Simulation summary

Task: estimate the DFT (LDA) result for CaCuFeGe2 in I-4m2 (remark: not the ground state).
Answer: net moment per formula unit 1.81 μB

Task: estimate the HISS result for CdCrSi4O10 in P4/ncc, #130 (remark: another spin order may be lower).
Answer: total spin moment per formula unit 4.0 μB

Q: What does r²SCAN+rVV10 give for YBiO in P4/nmm, #129?
A: The magnetic moment is 0.00 μB per formula unit.

Q: What does WC give for CrCu3Se4 in P-43m, #215?
A: The total spin moment per formula unit is 1.00 μB.

Task: estimate the DFT (PBEsol) result for Cu2FeSiSe4 in Fmm2.
Answer: total magnetic moment 0.00 μB/formula unit

Q: What does PBE+U give for NaFeAs2O7 in C2, #5?
A: The magnetic moment is 0.00 μB per formula unit.

Task: estimate the r²SCAN+rVV10 result for La2HfSe5 in Pnma, #62.
Answer: magnetic moment per formula unit 0.00 μB

Task: estimate the r²SCAN+rVV10 result for Sr2OI2 in Ibam.
Answer: total magnetic moment per formula unit 0.00 μ_B

Task: estimate the DFT (r2SCAN) result for CoRuIr2 in I4/mmm, #139.
Answer: total magnetic moment 2.3 μB per formula unit

Task: estimate the DFT (PBE) result for GdMgCu2 in Fm-3m, #225.
Answer: total spin moment 0.00 μB per formula unit

Task: estimate the r²SCAN+rVV10 result for Ga2MoO6 in P2_1/c, #14.
Answer: total magnetic moment 0.00 μB per formula unit

Task: estimate the r²SCAN+rVV10 result for PtOF2 in C2/m, #12.
Answer: total magnetic moment per formula unit 0.00 μ_B